Simulation summary

Q: What does PBEsol give for RuCu₃Co₅ (space group I4̄m2)?
A: The conventional cell volume is 239.2 Å³ and the number of formula units Z is 2.

Task: estimate the SG4 result for delafossite PtCoO₂.
Answer: conventional cell volume (hexagonal axes, Z = 3) 120.8 Å³ and volume per atom 10.06 Å³

Task: estimate the r²SCAN result for Sc₂Rh₄GaAl (space group P4/mmm).
Answer: conventional cell volume 118.2 Å³, number of formula units Z 1 and volume per atom 14.78 Å³

Q: What does BLYP give for TaNb₆Zn (space group Pm3̄)?
A: The conventional cell volume (Z = 1) is 149.0 Å³.

Q: What does r²SCAN give for SbSc₃S₄Te₂ (space group Cm)?
A: The conventional cell volume is 663.0 Å³, the number of atoms in the cell is 20 and the volume per atom is 33.15 Å³.

Task: estimate the PBEsol result for Hf3TiO8 (space group P-43m).
Answer: conventional cell volume (12 atoms) 127.4 Å³

Task: estimate the PBEsol result for AuTlS2 (space group P4/mbm).
Answer: conventional cell volume 191.3 Å³ and number of atoms in the cell 8

Q: What does r²SCAN give for Mg₃Mn₂N₄ (space group C2/c)?
A: The conventional cell volume is 381.2 Å³ and the number of formula units Z is 4.